Simulation summary

When BiPtLi2 [F-43m] is calculated with r2SCAN, for the best-conducting or the mean polarisation, the energy of the lowest plasmon for the best-conducting or the mean polarisation is 12.83 eV. We ran PBEsol on In3BN4 [R-3m] and found that its hole mass (harmonic mean over directions) is 0.558 m_e.